Simulation summary

Calculations on electrons in orthorhombic CaMgGe (No. 62) with r²SCAN with spin–orbit coupling (remark: The undoped crystal's own electrons and holes change the coefficient by 10 μV/K or more up to 10¹⁸ per cm³ at 300 K, up to 10¹⁹ at 600 K and up to 10²⁰ at 900 K, and the second set's often at heavier doping and lower temperature too. Those values hang on the gap, and on giving electrons and holes the same relaxation time. r2SCAN usually makes a gap too narrow. HSE06 gives these bands a gap of 0.27 eV) yield a S at carrier concentration 1e+18 cm⁻³ and T = 600 K of -30 μV K⁻¹, a S at carrier concentration 1e+19 cm⁻³ and T = 600 K of -165 μV K⁻¹, a S at carrier concentration 1e+20 cm⁻³ and T = 600 K of -242 μV K⁻¹ and a S at carrier concentration 1e+21 cm⁻³ and T = 600 K of -104 μV K⁻¹. With HSE06 with spin–orbit coupling, we obtain for electrons in monoclinic C$_{6}$H$_{4}$Ag$_{2}$N$_{4}$ (No. 14) a S at carrier concentration 1e+18 cm⁻³ and T = 600 K of -651 μV K⁻¹, a S at carrier concentration 1e+19 cm⁻³ and T = 600 K of -452 μV K⁻¹, a S at carrier concentration 1e+20 cm⁻³ and T = 600 K of -254 μV K⁻¹ and a S at carrier concentration 1e+21 cm⁻³ and T = 600 K of -69 μV K⁻¹. With HSE06 with spin–orbit coupling, we obtain for holes in triclinic C$_{2}$H$_{5}$KN$_{3}$O$_{3}$PS$_{2}$ (No. 2) (remark: The holes are so heavy that they may hop rather than move in bands, which the calculation assumes) a S at carrier concentration 1e+18 cm⁻³ and T = 600 K of 745 μV K⁻¹, a S at carrier concentration 1e+19 cm⁻³ and T = 600 K of 546 μV K⁻¹, a S at carrier concentration 1e+20 cm⁻³ and T = 600 K of 347 μV K⁻¹ and a S at carrier concentration 1e+21 cm⁻³ and T = 600 K of 143 μV K⁻¹. With r²SCAN with spin–orbit coupling, we obtain for electrons in orthorhombic TiSe$_{5}$ (No. 63) (remark: The undoped crystal's own electrons and holes change the coefficient by 10 μV/K or more up to 10¹⁹ per cm³ at 300 K, up to 10²⁰ at 600 K and up to 10²⁰ at 900 K, and the second set's often at heavier doping and lower temperature too. Those values hang on the gap, and on giving electrons and holes the same relaxation time. r2SCAN usually makes a gap too narrow) a S at carrier concentration 1e+18 cm⁻³ and T = 600 K of -15 μV K⁻¹, a S at carrier concentration 1e+19 cm⁻³ and T = 600 K of -64 μV K⁻¹, a S at carrier concentration 1e+20 cm⁻³ and T = 600 K of -187 μV K⁻¹ and a S at carrier concentration 1e+21 cm⁻³ and T = 600 K of -77 μV K⁻¹. Calculations on electrons in orthorhombic ordered W$_{0.5}$Mo$_{0.5}$S$_{2}$ (No. 38) with HSE06 with spin–orbit coupling yield a S at carrier concentration 1e+18 cm⁻³ and T = 600 K of -682 μV K⁻¹, a S at carrier concentration 1e+19 cm⁻³ and T = 600 K of -484 μV K⁻¹, a S at carrier concentration 1e+20 cm⁻³ and T = 600 K of -290 μV K⁻¹ and a S at carrier concentration 1e+21 cm⁻³ and T = 600 K of -119 μV K⁻¹. With r²SCAN with spin–orbit coupling, we obtain for electrons in tetragonal La$_{2}$Be$_{2}$GeO$_{7}$ (No. 113) a S at carrier concentration 1e+18 cm⁻³ and T = 600 K of -517 μV K⁻¹, a S at carrier concentration 1e+19 cm⁻³ and T = 600 K of -322 μV K⁻¹, a S at carrier concentration 1e+20 cm⁻³ and T = 600 K of -145 μV K⁻¹ and a S at carrier concentration 1e+21 cm⁻³ and T = 600 K of -38 μV K⁻¹. With r²SCAN with spin–orbit coupling, we obtain for holes in tetragonal Ba$_{2}$Sr$_{2}$As$_{2}$O (No. 139) (remark: The undoped crystal's own electrons and holes change the coefficient by 10 μV/K or more up to 10¹⁸ per cm³ at 900 K, and the second set's often at heavier doping and lower temperature too. Those values hang on the gap, and on giving electrons and holes the same relaxation time. r2SCAN usually makes a gap too narrow. HSE06 gives these bands a gap of 1.07 eV) a S at carrier concentration 1e+18 cm⁻³ and T = 600 K of 499 μV K⁻¹, a S at carrier concentration 1e+19 cm⁻³ and T = 600 K of 306 μV K⁻¹, a S at carrier concentration 1e+20 cm⁻³ and T = 600 K of 146 μV K⁻¹ and a S at carrier concentration 1e+21 cm⁻³ and T = 600 K of 86 μV K⁻¹. With HSE06 with spin–orbit coupling, we obtain for electrons in hexagonal RhB a S at carrier concentration 1e+18 cm⁻³ and T = 600 K of 0 μV K⁻¹, a S at carrier concentration 1e+19 cm⁻³ and T = 600 K of 0 μV K⁻¹, a S at carrier concentration 1e+20 cm⁻³ and T = 600 K of 0 μV K⁻¹ and a S at carrier concentration 1e+21 cm⁻³ and T = 600 K of 0 μV K⁻¹. With r²SCAN with spin–orbit coupling, we obtain for electrons in tetragonal Ca$_{2}$Sc$_{2}$Si$_{2}$O (No. 139) (remark: The undoped crystal's own electrons and holes change the coefficient by 10 μV/K or more up to 10²⁰ per cm³ at 300 K, up to 10²¹ at 600 K and up to 10²¹ at 900 K, and the second set's often at heavier doping and lower temperature too. Those values hang on the overlap, and on giving electrons and holes the same relaxation time. r2SCAN can close a real gap) a S at carrier concentration 1e+18 cm⁻³ and T = 600 K of -15 μV K⁻¹, a S at carrier concentration 1e+19 cm⁻³ and T = 600 K of -16 μV K⁻¹, a S at carrier concentration 1e+20 cm⁻³ and T = 600 K of -22 μV K⁻¹ and a S at carrier concentration 1e+21 cm⁻³ and T = 600 K of -27 μV K⁻¹. Calculations on holes in tetragonal SiS$_{2}$ with r²SCAN with spin–orbit coupling yield a S at carrier concentration 1e+18 cm⁻³ and T = 600 K of 754 μV K⁻¹, a S at carrier concentration 1e+19 cm⁻³ and T = 600 K of 556 μV K⁻¹, a S at carrier concentration 1e+20 cm⁻³ and T = 600 K of 360 μV K⁻¹ and a S at carrier concentration 1e+21 cm⁻³ and T = 600 K of 181 μV K⁻¹. With r²SCAN with spin–orbit coupling, we obtain for holes in tetragonal NaAlSi (No. 129) (remark: The undoped crystal's own electrons and holes change the coefficient by 10 μV/K or more up to 10²¹ per cm³ at 300 K, up to 10²¹ at 600 K and up to 10²¹ at 900 K, and the second set's often at heavier doping and lower temperature too. Those values hang on the overlap, and on giving electrons and holes the same relaxation time. r2SCAN can close a real gap. HSE06 gives these bands no gap) a S at carrier concentration 1e+18 cm⁻³ and T = 600 K of 55 μV K⁻¹, a S at carrier concentration 1e+19 cm⁻³ and T = 600 K of 55 μV K⁻¹, a S at carrier concentration 1e+20 cm⁻³ and T = 600 K of 59 μV K⁻¹ and a S at carrier concentration 1e+21 cm⁻³ and T = 600 K of 53 μV K⁻¹. Calculations on electrons in monoclinic AgP$_{3}$S$_{6}$ (No. 13) with r²SCAN with spin–orbit coupling yield a S at carrier concentration 1e+18 cm⁻³ and T = 600 K of -711 μV K⁻¹, a S at carrier concentration 1e+19 cm⁻³ and T = 600 K of -513 μV K⁻¹, a S at carrier concentration 1e+20 cm⁻³ and T = 600 K of -317 μV K⁻¹ and a S at carrier concentration 1e+21 cm⁻³ and T = 600 K of -141 μV K⁻¹.